Simulation summary

At the derived from the RPA on the spins' coupling (on r2SCAN+U's orbitals) level, YCrO3 (Pnma) shows a RPA stabilisation of the most favourable antiparallel state with respect to the ferromagnet of 28 meV per magnetic atom.